DFT results

r²SCAN+rVV10 predicts that Tl2PuBr6 (thallium plutonium bromide) (P-31m) has an energy above hull of 54 meV/atom, a cohesive energy of 3.21 eV/atom, a density of 5.45 g/cm³ and a formation energy with spin-orbit coupling of -1.267 eV/atom. HSE06 gives Ac2MnInO6 (actinium manganese indium oxide) (C2/m) a computed band gap of 2.31 eV. AM05 predicts that Zn4MgS4Se (Imm2) has an electron effective mass of 0.17 electron masses. r²SCAN+DMFT at 600 K, paramagnetic gives Cr2Sc2Ba3Si2O5 (I4/mmm) (double counting: following, bands: r2scan, kelvin: 600) a paramagnet's gap by DMFT of 0.0 eV, a paramagnet's largest lasting local moment along one axis by DMFT of 3.03 μB and a largest instantaneous local moment along one axis by DMFT of 3.43 μB. r²SCAN+rVV10 gives NH4BeCl3 (P1) a mean Bader charge (N) of -1.14 e, a mean Bader charge (H) of 0.49 e, a mean Bader charge (Be) of 1.72 e and a mean Bader charge (Cl) of -0.85 e. r²SCAN + SOC gives La2Te2S (Cmc21) a undoped Seebeck coefficient with scattering by density of states (900 K) of -743 μV/K. r²SCAN predicts that Ti8PdAg3 (P4/mmm) has a states at the Fermi level per eV per atom of its element (Ti 3d) of 0.58, a states at the Fermi level per eV per atom of its element (Pd 4d) of 0.19 and a states at the Fermi level per eV per atom of its element (Ag 4d) of 0.038. r²SCAN+rVV10 predicts that AuGeSb2 (I-42d) has a states at the Fermi level per eV per atom of its element (Au 5d) of 0.20, a states at the Fermi level per eV per atom of its element (Ge 4s) of 0.028, a states at the Fermi level per eV per atom of its element (Ge 4p) of 0.17, a states at the Fermi level per eV per atom of its element (Sb 5s) of 0.032 and a states at the Fermi level per eV per atom of its element (Sb 5p) of 0.56. PBEsol gives AuAgSr2Ba2O4F2 (C2/m) (SL with (m, n) = (4, 4)) a volume of 20.5 Å³ per atom. r²SCAN+rVV10 predicts that C4H7InO5 (Cmcm) has an electron mass (along b) of 0.74 m_e, an electron mass (along c) of 0.80 m_e and an electron mass (along a) of 0.96 m_e. r²SCAN gives Ti7Nb8FeC16 (P-1) a density of 6.44 g/cm³, an energy above competing phases of 75 meV/atom, a cohesive energy of 7.29 eV/atom and a states at Fermi level of 0.29 per eV per atom. HSE06+BSE gives C4Cl3CoO4Si (R3) (uniaxial [11-20] strain of +1.5%) an energy of the lowest bright exciton of 3.093 eV and a refractive index at 589 nm with excitons of 1.792.